First-principles data

According to r²SCAN, cubic Fe2MnPd (Fm-3m) has a conventional cell volume (Z = 4) of 214.6 Å³. At the LDA level, tetragonal cobalt monoboride (I41/amd) shows a conventional cell volume of 118.7 Å³ and a number of formula units Z of 8. At the rev-vdW-DF2 level, Sn2TiSe6 (C2/m) shows a conventional cell volume of 457.4 Å³ and a number of atoms in the cell of 18. According to PET-MAD-S 1.6 (machine-learned potential), triclinic Ca6Ir3PdSr4 (P1) has a conventional cell volume (14 atoms) of 419.6 Å³. At the r²SCAN+rVV10 level, orthorhombic HfSe4Zr (Pmc21) shows a conventional cell volume of 309.4 Å³ and a number of formula units Z of 2. At the r²SCAN level, tetragonal InTh2 (I4/mcm) shows a conventional cell volume of 370.1 Å³ and a number of atoms in the cell of 12. At the PBEsol level, trigonal Al3Ni2Ru (P-3m1) shows a conventional cell volume of 73.56 Å³, a number of atoms in the cell of 6 and a volume per atom of 12.26 Å³. At the r²SCAN level, LiP3H2 (Cc) shows a conventional cell volume of 399.4 Å³, a number of atoms in the cell of 24 and a volume per atom of 16.64 Å³. According to r²SCAN, LaPd2 (Cmcm) has a conventional cell volume (Z = 4) of 254.8 Å³. At the PBEsol level, cubic AlAs2In (F-43m) shows a conventional cell volume of 1627 Å³, a number of formula units Z of 16 and a volume per atom of 25.42 Å³. At the MS-B86bl level, trigonal Ag2Ga2LaSr (P-3m1) shows a conventional cell volume (6 atoms) of 152.8 Å³. At the r²SCAN level, orthorhombic lanthanum monosilicide (Cmcm) shows a conventional cell volume (8 atoms) of 207.2 Å³.